1. pyrite-type SiN$_2$: r2SCAN volume of the conventional unit cell (12 atoms) 87.57 Å³
2. GaAl$_2$As$_3$ (space group I$\bar{4}$m2, no. 119): PBEsol+D3(BJ) volume of the conventional unit cell (Z = 2) 268.5 Å³
3. LuCu$_2$Si$_2$ (space group I4/mmm, no. 139): rev-vdW-DF2 volume of the conventional unit cell 151.5 Å³, number of atoms in the cell 10
4. Au$_4$Sb$_4$P$_8$BrF$_{47}$ (space group P1, no. 1): HSE06+D3 volume of the conventional unit cell 1059 Å³, number of atoms in the cell 64, volume per atom 16.55 Å³
5. SrLaScO$_4$ (space group Cmc2$_1$, no. 36): r2SCAN volume of the conventional unit cell 413.0 Å³, number of formula units Z 4
6. Ti$_2$MoAl$_2$ (space group C2/m, no. 12): r2SCAN volume of the conventional unit cell (10 atoms) 158.8 Å³, volume per atom 15.88 Å³
7. Ca2P2O7 (space group P21/c): r2SCAN volume of the conventional unit cell (44 atoms) 572.9 Å³
8. CoPt3Al4 (space group R3): r2SCAN volume of the conventional unit cell (hexagonal axes, 24 atoms) 334.1 Å³
9. Au$_2$GaSb (space group Pmn2$_1$, no. 31): PBEsol volume of the conventional unit cell 159.1 Å³, number of atoms in the cell 8
10. Ni$_2$PdSe$_2$ (space group I4/mmm, no. 139): r2SCAN volume of the conventional unit cell 626.0 Å³, number of atoms in the cell 40
11. Cs$_2$AgSbTe$_4$ (space group I$\bar{4}$2m, no. 121): r2SCAN+rVV10 volume of the conventional unit cell (16 atoms) 613.1 Å³
12. Mg$_2$Ni$_3$Zn (space group P6$_3$/mmc, no. 194): r2SCAN volume of the conventional unit cell (12 atoms) 160.9 Å³, volume per atom 13.41 Å³
13. ordered Au$_2$Sn$_{0.5}$Si$_{0.5}$Sb$_2$ (space group Amm2, no. 38): MACE-MPA-0 (machine-learned potential) (remark: doubtful: it relaxed to a cell whose proportions differ from the given one's by over 8%) volume of the conventional unit cell (20 atoms) 505.2 Å³
14. Mn$_3$FeAs$_2$ (space group P4mm, no. 99): r2SCAN volume of the conventional unit cell (6 atoms) 91.38 Å³
15. MnFe (space group Pm$\bar{3}$m, no. 221): BLYP volume of the conventional unit cell (2 atoms) 23.26 Å³
16. Hf$_2$AlN (space group R$\bar{3}$m, no. 166): r2SCAN volume of the conventional unit cell (hexagonal axes, 12 atoms) 188.4 Å³